Calculated properties

## Zr9Ni11 (space group I4/m, tetragonal)
PBE results
ρ: 7.54 g/cm3
E_compound − E_competing phases: 76 meV per atom
cohesion energy: 5.81 eV atom⁻¹
density of states at the Fermi energy: 0.69 per eV per atom

## Cs2ZrF6 (space group R-3m, rhombohedral)
r2SCAN results
ρ: 4.20 g/cm3
E_compound − E_competing phases: 15 meV per atom
cohesion energy: 5.05 eV atom⁻¹